Formula	Space group	Method	Volumetric mass density [g/cm^3]	E_hull (compound itself excluded from the hull) [meV atom⁻¹]	E_coh [eV/atom]	Fermi-level density of states [per eV per atom]
sodium palladium arsenide (Na7Pd2As)	C2/m, No. 12	DFT-r2SCAN	2.76	103	2.03	0.34